DFT results

FeScTeO<sub>6</sub> in #102
functional: r2SCAN+U
rms vibrational amplitude of iron along a single axis at T = 0 K: 0.039 Å
rms vibrational amplitude of scandium along a single axis at T = 0 K: 0.040 Å
rms vibrational amplitude of tellurium along a single axis at T = 0 K: 0.027 Å
rms vibrational amplitude of oxygen along a single axis at T = 0 K: 0.054 Å